Computed values

SiO₂(amorphous)/HfO₂(largely crystalline) with a layer of 50% Be–50% Nb mixed oxide
functional: DFT (r2SCAN)
remark: a learned potential made the glass
ΔVth: -0.103 V
change in thickness on adding the layer: 2.241 Å
formation energy per cation from the crystalline oxide: 0.267 eV